Simulation summary

CdZnS2 in P-4m2 (-2.4% biaxial strain in the (001) plane) was studied in Stillinger-Weber (force field) (remark: without LO-TO splitting), where its top zone-centre optical mode equals 462 cm⁻¹. Within linear response in PBEsol, PtMg2Li in Fm-3m, No. 225 is found to have a λ of 0.27. Within PET-OMat-S (machine-learned potential), AlIn2P3 in I-4m2, No. 119 is found to have a volume per atom of 24.4 Å³/atom. NiAsP in P213, No. 198 was studied in DFT-r2SCAN, where its mismatch between the occupied Ni d states and those of Cu equals 0.12 eV. Within PET-OMAD-S (machine-learned potential), Nb4CN3 in P4/mmm, No. 123 is found to have a lowest optical-branch frequency at the BZ center (negative for an imaginary mode) of -206.1 cm⁻¹. Y2Ca3O6 in C2/m, No. 12 was studied in DFT-r2SCAN, where its mass density equals 3.96 g/cm³ and its cohesive energy per atom equals 6.29 eV atom⁻¹. Zn2Ga2InAlO8 in Pm, No. 6 was studied in HSE06@PBE, where its computed minimum direct energy gap equals 3.390 eV. Within r²SCAN+rVV10, Be2BH4F3 in P21, No. 4 (orbitals: B Be F H) is found to have a computed smallest direct bandgap minus fundamental bandgap of an isolated layer of 0.02 eV, an IP of the freestanding monolayer of 8.67 eV, a work function difference ΔΦ between the two faces of a free-standing layer of 0.00 eV, a computed band gap increase from bulk to freestanding monolayer of 0.02 eV and a net sheet magnetisation of a free-standing layer of 0 μB per nm². LiPN2 in I-42d (-1% uniaxial strain along [100]) was studied in DFT-PBEsol (remark: doubtful), where its harmonic mean of the directional hole effective masses equals 1.275 mₑ. AlBNAs in R3m, No. 160 was studied in PBE+rVV10L, where its lowest optical-branch frequency at the BZ center (negative for an imaginary mode) equals 152.8 cm⁻¹. C4O2N4S2 in Pnnm was studied in r²SCAN+D4, where its mass density equals 1.90 g/cm³ and its energy relative to competing phases equals 381 meV per atom. C4H3ON in P-1, No. 2 was studied in r²SCAN+rVV10, where its mass density equals 1.72 g/cm³, its energy relative to competing phases equals 185 meV per atom and its cohesive energy per atom equals 5.32 eV atom⁻¹. IrSm in Pm-3m, No. 221 was studied in DFT-PBE, where its incompressibility equals 121 GPa. InPd2Y in Fm-3m, No. 225 was studied in PET-OMAD-S (machine-learned potential), where its isotropic aggregate VP equals 4.060 km s⁻¹, its speed of sound (shear waves, polycrystal) equals 1.830 km s⁻¹ and its Debye temperature derived from elastic moduli equals 231.5 K. BeCu2SiTe4 in I-42m, No. 121 was studied in DFT-HSE06, where its computed minimum direct energy gap equals 1.05 eV. PoSe2 in P-3m1, No. 164 was studied in vdW-DF-cx, where its exfoliation energy per unit area equals 22.6 meV Å⁻².